formula	functional	result
CdI2/Cu2WS4 bilayer	HSE06 with r2SCAN's spin-orbit shift	theoretical bandgap of Cu2WS4 2.48 eV; theoretical bandgap of CdI2 3.12 eV
PtS2/W0.75Mo0.25Se2 bilayer	HSE06 with r2SCAN's spin-orbit shift	theoretical bandgap of W0.75Mo0.25Se2 1.74 eV; theoretical bandgap of PtS2 2.62 eV
InOBr on GaGeTe	HSE06 with r2SCAN's spin-orbit shift	theoretical bandgap of GaGeTe 1.58 eV; theoretical bandgap of InOBr 3.65 eV
Ca(OH)2/PdS2 bilayer	HSE06 with r2SCAN's spin-orbit shift	theoretical bandgap of PdS2 2.21 eV; theoretical bandgap of Ca(OH)2 5.13 eV